{"compound": "LaYIn2", "space_group": "P4/mmm, tetragonal", "method": "r2SCAN", "cell volume V [Å³]": 115.6, "number of formula units Z": 1}
{"compound": "ScBa2TaO6", "space_group": "Amm2, orthorhombic", "method": "LDA", "remark": "doubtful", "volume of the conventional unit cell [Å³]": 269.9, "number of formula units Z": 2}
{"compound": "Mg4SnSiO8", "space_group": "P3m1", "method": "PBEsol", "cell volume V [Å³]": 158.3, "number of atoms in the cell": 14}
{"compound": "W3MnCo4P4", "space_group": "Pm, monoclinic", "method": "MACE-MPA-0 (machine-learned potential)", "unit-cell volume [Å³]": 141.1, "number of formula units Z": 1}
{"compound": "Ti2HfCN2", "space_group": "Imm2, orthorhombic", "method": "PBEsol", "cell volume (12 atoms) [Å³]": 123.5}
{"compound": "Ba2In", "space_group": "Pnma, orthorhombic", "method": "r2SCAN+rVV10", "cell volume V [Å³]": 516.6, "number of atoms in the cell": 12, "volume per atom [Å³]": 43.05}
{"compound": "MgMnF5", "space_group": "P-1, triclinic", "method": "r2SCAN+U", "unit-cell volume (14 atoms) [Å³]": 173.9}
{"compound": "CaYCu4", "space_group": "Imm2, orthorhombic", "method": "r2SCAN", "volume of the conventional unit cell [Å³]": 215.0, "number of atoms in the cell": 12}
{"compound": "In4AsSb3", "space_group": "I-42m", "method": "AM05", "volume of the unit cell (16 atoms) [Å³]": 539.0, "volume per atom [Å³]": 33.69}
{"compound": "Ta2VCo2Mo", "space_group": "C2/m, monoclinic", "method": "HSE06", "volume of the conventional unit cell (12 atoms) [Å³]": 167.7}
{"compound": "Sr2PbTiO6", "space_group": "P4/mmm, tetragonal", "method": "PBE", "cell volume [Å³]": 139.7, "number of formula units Z": 1}
{"compound": "TiAg", "space_group": "I41/amd, tetragonal", "method": "r2SCAN", "unit cell volume (8 atoms) [Å³]": 138.1}
{"compound": "Pb2SnO4", "space_group": "Pbam", "method": "r2SCAN+rVV10", "unit cell volume (28 atoms) [Å³]": 481.0}
{"compound": "Cu2HgSiTeS3", "space_group": "Cm, monoclinic", "method": "PET-OMAD-S (machine-learned potential)", "unit-cell volume (Z = 2) [Å³]": 330.5}
{"compound": "GeSnO4", "space_group": "Cmmm, orthorhombic", "method": "rigid-ion Morse (force field)", "unit cell volume [Å³]": 127.6, "number of formula units Z": 2, "volume per atom [Å³]": 10.64}
{"compound": "platinum manganese (MnPt)", "space_group": "P4/mmm, tetragonal", "method": "vdW-DF2", "unit cell volume [Å³]": 31.98, "number of formula units Z": 1}